DFT results

## MgCd3Te4 (I-42m), holes
r2SCAN with spin–orbit coupling results
Seebeck coefficient at 300 K and a carrier concentration of 1e+18 cm⁻³: 492 μV K⁻¹
Seebeck coefficient at 300 K and a carrier concentration of 1e+19 cm⁻³: 296 μV K⁻¹
Seebeck coefficient at 300 K and a carrier concentration of 1e+20 cm⁻³: 124 μV K⁻¹
Seebeck coefficient at 300 K and a carrier concentration of 1e+21 cm⁻³: 36 μV K⁻¹

## SrCu2O4 (I41/a, No. 88), conduction electrons
r2SCAN with spin–orbit coupling results
remark: The undoped crystal's own electrons and holes change the coefficient by 10 μV/K or more up to 10¹⁸ per cm³ at 600 K and up to 10¹⁹ at 900 K, and the second set's often at heavier doping and lower temperature too. Those values hang on the gap, and on giving electrons and holes the same relaxation time. r2SCAN usually makes a gap too narrow. HSE06 gives these bands a gap of 2.30 eV; The electrons are so heavy that they may hop rather than move in bands, which the calculation assumes
Seebeck coefficient at 300 K and a carrier concentration of 1e+18 cm⁻³: -710 μV K⁻¹
Seebeck coefficient at 300 K and a carrier concentration of 1e+19 cm⁻³: -512 μV K⁻¹
Seebeck coefficient at 300 K and a carrier concentration of 1e+20 cm⁻³: -314 μV K⁻¹
Seebeck coefficient at 300 K and a carrier concentration of 1e+21 cm⁻³: -126 μV K⁻¹

## Si(CN2)2 (Pn-3m), holes
HSE06 with spin–orbit coupling results
Seebeck coefficient at 300 K and a carrier concentration of 1e+18 cm⁻³: 717 μV K⁻¹
Seebeck coefficient at 300 K and a carrier concentration of 1e+19 cm⁻³: 519 μV K⁻¹
Seebeck coefficient at 300 K and a carrier concentration of 1e+20 cm⁻³: 321 μV K⁻¹
Seebeck coefficient at 300 K and a carrier concentration of 1e+21 cm⁻³: 126 μV K⁻¹

## CsMgH3 (R-3m), electrons
HSE06 with spin–orbit coupling results
Seebeck coefficient at 300 K and a carrier concentration of 1e+18 cm⁻³: -369 μV K⁻¹
Seebeck coefficient at 300 K and a carrier concentration of 1e+19 cm⁻³: -182 μV K⁻¹
Seebeck coefficient at 300 K and a carrier concentration of 1e+20 cm⁻³: -53 μV K⁻¹

## Mg7Si8O22(O2) (C2/m), electrons
HSE06 with spin–orbit coupling results
Seebeck coefficient at 300 K and a carrier concentration of 1e+18 cm⁻³: -650 μV K⁻¹
Seebeck coefficient at 300 K and a carrier concentration of 1e+19 cm⁻³: -452 μV K⁻¹
Seebeck coefficient at 300 K and a carrier concentration of 1e+20 cm⁻³: -254 μV K⁻¹
Seebeck coefficient at 300 K and a carrier concentration of 1e+21 cm⁻³: -49 μV K⁻¹

## YSeS (Immm, No. 71), free holes
r2SCAN with spin–orbit coupling results
remark: The undoped crystal's own electrons and holes change the coefficient by 10 μV/K or more up to 10¹⁸ per cm³ at 600 K and up to 10²⁰ at 900 K, and the second set's often at heavier doping and lower temperature too. Those values, of which some even have their sign reversed, hang on the gap, and on giving electrons and holes the same relaxation time. r2SCAN usually makes a gap too narrow. HSE06 gives these bands a gap of 1.24 eV
Seebeck coefficient at 300 K and a carrier concentration of 1e+18 cm⁻³: 594 μV K⁻¹
Seebeck coefficient at 300 K and a carrier concentration of 1e+19 cm⁻³: 398 μV K⁻¹
Seebeck coefficient at 300 K and a carrier concentration of 1e+20 cm⁻³: 215 μV K⁻¹
Seebeck coefficient at 300 K and a carrier concentration of 1e+21 cm⁻³: 67 μV K⁻¹

## Cu2CdSiTe2S2 (C2, No. 5), free holes
HSE06 with spin–orbit coupling results
Seebeck coefficient at 300 K and a carrier concentration of 1e+18 cm⁻³: 402 μV K⁻¹
Seebeck coefficient at 300 K and a carrier concentration of 1e+19 cm⁻³: 215 μV K⁻¹
Seebeck coefficient at 300 K and a carrier concentration of 1e+20 cm⁻³: 93 μV K⁻¹
Seebeck coefficient at 300 K and a carrier concentration of 1e+21 cm⁻³: 71 μV K⁻¹

## KSrNb2O6F (Immm, No. 71), free holes
r2SCAN with spin–orbit coupling results
Seebeck coefficient at 300 K and a carrier concentration of 1e+18 cm⁻³: 594 μV K⁻¹
Seebeck coefficient at 300 K and a carrier concentration of 1e+19 cm⁻³: 397 μV K⁻¹
Seebeck coefficient at 300 K and a carrier concentration of 1e+20 cm⁻³: 206 μV K⁻¹
Seebeck coefficient at 300 K and a carrier concentration of 1e+21 cm⁻³: 55 μV K⁻¹

## Mg2ZnO3 (P-3m1, No. 164), free holes
r2SCAN with spin–orbit coupling results
Seebeck coefficient at 300 K and a carrier concentration of 1e+18 cm⁻³: 691 μV K⁻¹
Seebeck coefficient at 300 K and a carrier concentration of 1e+19 cm⁻³: 493 μV K⁻¹
Seebeck coefficient at 300 K and a carrier concentration of 1e+20 cm⁻³: 298 μV K⁻¹
Seebeck coefficient at 300 K and a carrier concentration of 1e+21 cm⁻³: 128 μV K⁻¹

## Cs2PdC2 (P-3m1, No. 164), free holes
r2SCAN with spin–orbit coupling results
Seebeck coefficient at 300 K and a carrier concentration of 1e+18 cm⁻³: 696 μV K⁻¹
Seebeck coefficient at 300 K and a carrier concentration of 1e+19 cm⁻³: 498 μV K⁻¹
Seebeck coefficient at 300 K and a carrier concentration of 1e+20 cm⁻³: 300 μV K⁻¹
Seebeck coefficient at 300 K and a carrier concentration of 1e+21 cm⁻³: 102 μV K⁻¹

## BaCu2P2S6 (P-1, No. 2), conduction electrons
HSE06 with spin–orbit coupling results
Seebeck coefficient at 300 K and a carrier concentration of 1e+18 cm⁻³: -568 μV K⁻¹
Seebeck coefficient at 300 K and a carrier concentration of 1e+19 cm⁻³: -371 μV K⁻¹
Seebeck coefficient at 300 K and a carrier concentration of 1e+20 cm⁻³: -185 μV K⁻¹
Seebeck coefficient at 300 K and a carrier concentration of 1e+21 cm⁻³: -55 μV K⁻¹

## HgZn3Se4 (Pmn21), electrons
HSE06 with spin–orbit coupling results
Seebeck coefficient at 300 K and a carrier concentration of 1e+18 cm⁻³: -224 μV K⁻¹
Seebeck coefficient at 300 K and a carrier concentration of 1e+19 cm⁻³: -77 μV K⁻¹

## perovskite YGaO3 (Pnma, No. 62), free holes
HSE06 with spin–orbit coupling results
Seebeck coefficient at 300 K and a carrier concentration of 1e+18 cm⁻³: 687 μV K⁻¹
Seebeck coefficient at 300 K and a carrier concentration of 1e+19 cm⁻³: 490 μV K⁻¹
Seebeck coefficient at 300 K and a carrier concentration of 1e+20 cm⁻³: 304 μV K⁻¹
Seebeck coefficient at 300 K and a carrier concentration of 1e+21 cm⁻³: 170 μV K⁻¹

## bismuth(III) sulfate (C2/c, No. 15), free holes
r2SCAN with spin–orbit coupling results
Seebeck coefficient at 300 K and a carrier concentration of 1e+18 cm⁻³: 755 μV K⁻¹
Seebeck coefficient at 300 K and a carrier concentration of 1e+19 cm⁻³: 557 μV K⁻¹
Seebeck coefficient at 300 K and a carrier concentration of 1e+20 cm⁻³: 358 μV K⁻¹
Seebeck coefficient at 300 K and a carrier concentration of 1e+21 cm⁻³: 159 μV K⁻¹

## Li2ZrF6 (C2/c), holes
r2SCAN with spin–orbit coupling results
remark: The holes are so heavy that they may hop rather than move in bands, which the calculation assumes
Seebeck coefficient at 300 K and a carrier concentration of 1e+18 cm⁻³: 756 μV K⁻¹
Seebeck coefficient at 300 K and a carrier concentration of 1e+19 cm⁻³: 557 μV K⁻¹
Seebeck coefficient at 300 K and a carrier concentration of 1e+20 cm⁻³: 360 μV K⁻¹
Seebeck coefficient at 300 K and a carrier concentration of 1e+21 cm⁻³: 168 μV K⁻¹

## AgZn2GaSe4 (I-42m, No. 121), conduction electrons
r2SCAN with spin–orbit coupling results
Seebeck coefficient at 300 K and a carrier concentration of 1e+18 cm⁻³: -221 μV K⁻¹
Seebeck coefficient at 300 K and a carrier concentration of 1e+19 cm⁻³: -75 μV K⁻¹
Seebeck coefficient at 300 K and a carrier concentration of 1e+20 cm⁻³: -22 μV K⁻¹